Computed values

Crystal	Symmetry	Functional	Result
RbTl2Cu2F7	#139	r²SCAN	nearest-neighbour Cu–F distance 1.90 Å; nearest-neighbour Tl–F distance 2.85 Å; nearest-neighbour Rb–F distance 2.87 Å
magnesium metavanadate	#38	r²SCAN	nearest-neighbour V–O distance 1.57 Å; nearest-neighbour Mg–O distance 1.97 Å
Sc5Mg2Co2	#64	r²SCAN	shortest Co–Co distance 2.15 Å; nearest-neighbour Sc–Co distance 2.60 Å; nearest-neighbour Sc–Mg distance 3.17 Å
RaSr2Bi2	#164	r2SCAN+rVV10	nearest-neighbour Sr–Bi distance 3.34 Å; nearest-neighbour Ra–Bi distance 3.81 Å
ZrCo3Ga2	#164	r²SCAN	nearest-neighbour Co–Ga distance 2.44 Å; nearest-neighbour Zr–Co distance 2.59 Å
U4CoGa12	#229	r²SCAN	nearest-neighbour Co–Ga distance 2.41 Å; shortest Ga–Ga distance 2.84 Å; nearest-neighbour U–Ga distance 3.02 Å
HfTaFe2	#225	r²SCAN	nearest-neighbour Hf–Fe distance 2.68 Å; nearest-neighbour Ta–Fe distance 2.68 Å
Li3BaMnN3	#148	r²SCAN	nearest-neighbour Mn–N distance 1.76 Å; nearest-neighbour Li–N distance 2.11 Å; nearest-neighbour Ba–N distance 2.75 Å
LiV4Ru5	#123	r²SCAN	nearest-neighbour V–Ru distance 2.47 Å; nearest-neighbour Li–Ru distance 2.59 Å
K2SrAcO4	#10	r²SCAN	nearest-neighbour Ac–O distance 2.40 Å; nearest-neighbour Sr–O distance 2.50 Å; nearest-neighbour K–O distance 2.78 Å
Ca2La7	#162	r²SCAN	shortest La–La distance 3.73 Å; shortest Ca–Ca distance 3.84 Å; nearest-neighbour Ca–La distance 3.84 Å
LaAgCd	#187	r²SCAN	nearest-neighbour Ag–Cd distance 2.87 Å; nearest-neighbour La–Ag distance 3.38 Å
Fe2CoPt6	Fmmm	r²SCAN	nearest-neighbour Fe–Pt distance 2.59 Å; nearest-neighbour Co–Pt distance 2.63 Å
SrRhPuO6	#163	r2SCAN+U	nearest-neighbour Rh–O distance 2.02 Å; nearest-neighbour Pu–O distance 2.03 Å; nearest-neighbour Sr–O distance 2.50 Å
K3La2AcSe6	#12	r2SCAN+rVV10	nearest-neighbour La–Se distance 3.03 Å; nearest-neighbour Ac–Se distance 3.10 Å; nearest-neighbour K–Se distance 3.30 Å
BaPt2Al	Pmmn	r²SCAN	nearest-neighbour Pt–Al distance 2.56 Å; nearest-neighbour Ba–Pt distance 3.40 Å
NaLiGe4O9	#29	r²SCAN	nearest-neighbour Ge–O distance 1.73 Å; nearest-neighbour Li–O distance 1.89 Å; nearest-neighbour Na–O distance 2.31 Å
Ba4Co3NbO12	#1	r2SCAN+U	nearest-neighbour Co–O distance 1.84 Å; nearest-neighbour Nb–O distance 1.94 Å; nearest-neighbour Ba–O distance 2.77 Å
ScZrAl	#129	r²SCAN	nearest-neighbour Sc–Al distance 2.98 Å; nearest-neighbour Zr–Al distance 3.00 Å
La3Pd12Sn	#123	r²SCAN	shortest Pd–Pd distance 2.79 Å; nearest-neighbour Pd–Sn distance 2.79 Å; nearest-neighbour La–Pd distance 2.95 Å
YbPtP	#187	r²SCAN	nearest-neighbour Pt–P distance 2.35 Å; nearest-neighbour Yb–Pt distance 3.08 Å
SrTcH9	#194	r²SCAN	nearest-neighbour Tc–H distance 1.64 Å; nearest-neighbour Sr–H distance 2.62 Å
Y8GeTe4Se3	#166	r2SCAN+rVV10	nearest-neighbour Y–Ge distance 2.81 Å; nearest-neighbour Y–Se distance 2.85 Å; nearest-neighbour Y–Te distance 3.11 Å
Fe2RuGa	#123	r²SCAN	shortest Fe–Fe distance 2.58 Å; nearest-neighbour Ru–Ga distance 2.58 Å
PtAu2Sn2Ge2	#12	r²SCAN	nearest-neighbour Pt–Ge distance 2.52 Å; nearest-neighbour Au–Ge distance 2.60 Å; nearest-neighbour Pt–Sn distance 2.70 Å
TaCoAl	#63	r²SCAN	nearest-neighbour Co–Al distance 2.51 Å; nearest-neighbour Ta–Co distance 2.56 Å
La3Fe2Ge2N3	I4/mmm	r²SCAN	nearest-neighbour Ge–N distance 1.91 Å; nearest-neighbour Fe–Ge distance 2.40 Å; nearest-neighbour La–N distance 2.45 Å
3C-silicon carbide	#216	r²SCAN	nearest-neighbour Si–C distance 1.89 Å
HfTi2	Cmcm	r²SCAN	shortest Ti–Ti distance 2.89 Å; nearest-neighbour Hf–Ti distance 2.96 Å
BaAu6Sb4	#174	r²SCAN	nearest-neighbour Au–Sb distance 2.68 Å; nearest-neighbour Ba–Au distance 3.62 Å
Sr6As3O	#36	r2SCAN+rVV10	nearest-neighbour Sr–O distance 2.36 Å; nearest-neighbour Sr–As distance 3.07 Å
ReAlSi	#129	r²SCAN	nearest-neighbour Re–Si distance 2.53 Å; nearest-neighbour Al–Si distance 2.62 Å